(001)-oriented GeIn4Sb2Te surface (No. 121), outermost layer a half layer of Sb, subsurface 2 In, from the bulk band edges; r2SCAN+rVV10; surface electron affinity (EA): 4.69 eV
N3Sr2V (No. 15), Vac_N defect, crystallographic site 8f, atomic coordinates (0.22, 0.34, 0.37); r2SCAN with HSE06 band edges (remark: further charges may be stable); E_ZPL (electron capture, initial charge +3): 1.56 eV; relaxation energy E_rel (electron capture, initial charge +3): 0.44 eV; mean phonon energy of the q → q − 1 electron-capture transition with q = +3: 74 meV; lower-bound estimate of the Huang–Rhys parameter S for electron trapping in charge state +3: 6.0; classical electron capture barrier ΔEb (initial charge +3): 0.71 eV; PL peak position for radiative electron capture by the +3 charge state: 1.12 eV
AmBr6Na3 (No. 146); r2SCAN+rVV10; electron effective mass m*: 45.00 mₑ
Ba5PSb3 (No. 36); PET-OMAD-S (machine-learned potential); maximum zone-centre vibrational frequency of the computational cell: 249.6 cm⁻¹; mixing energy relative to Ba5P4 and Ba5Sb4 in the Cmce structure: 32.27 meV per atom
Se3TeZn4 (No. 215), V_Se defect, in the growth limit that most favours this defect; r2SCAN+rVV10 with HSE06 band edges; formation energy for EF in the middle of the band gap: 2.05 eV
IrLiSnZr (No. 216); DD-r2SCANH with spin-orbit coupling; DD-r²SCANH Eg(min. direct) − Eg(fundamental): 0.43 eV
AuSbSe3 (No. 12); r2SCAN+rVV10; 5d-projected electron count per Au site in the occupied bands: 9.3; band center ε_5d − E_VBM of occupied Au states: -4.48 eV; 5s-projected electron count per Sb site in the occupied bands: 1.8; band center ε_5s − E_VBM of occupied Sb states: -8.98 eV; 5p-projected electron count per Sb site in the occupied bands: 2.5; 4p-projected electron count per Se site in the occupied bands: 4.4
Fe6YZn6 (No. 71); r2SCAN meta-GGA; worst-axis resistivity scaling figure of merit ρ0 × λ: 42.9 ×10⁻¹⁶ Ω m²
SnGeS4 (I-4), +3% biaxial strain in the (100) plane; mBJ; calculated direct gap Eg,dir: 3.198 eV
TaMo4N5 (Amm2); HSE06 hybrid DFT; heat of formation: -0.46 eV atom⁻¹
MoSe4Te4W3 (No. 6), +3% biaxial (001) strain at constant perpendicular cell length; rev-vdW-DF2; calculated bandgap: 0.00 eV
BaGaLaO4 (No. 19), V_Ga⁰ defect, Ga-rich; r2SCAN meta-GGA; defect formation energy without geometry optimisation: 9.28 eV; ΔM_tot: 1 μB
CdZn3S3Te (R3m); N12 (remark: without LO-TO splitting); highest phonon wavenumber at q = 0 (without LO–TO splitting): 288 cm⁻¹
Ge(110) contacted by V3Si; r2SCAN meta-GGA; energy per unit interface area: 0.84 J/m²
GePtTe4 (No. 12); r2SCAN+rVV10; 5d-projected electron count per Pt site in the occupied bands: 8.8; occupied Pt 5d band centre relative to EF: -4.29 eV; 4s-projected electron count per Ge site in the occupied bands: 1.6; occupied Ge 4s band centre relative to EF: -8.57 eV; 4p-projected electron count per Ge site in the occupied bands: 2.5; 5s-projected electron count per Te site in the occupied bands: 1.9
CaS2Sn (No. 11); r2SCAN+rVV10; largest phonon frequency in the Brillouin zone: 335 cm⁻¹; highest LO phonon frequency at Γ: 335 cm⁻¹; phonon band center: 167 cm⁻¹; Debye temperature θD from the average phonon frequency: 321 K; maximum phonon gap width Δω_max: 0 cm⁻¹; zero-point vibrational energy: 31.1 meV per atom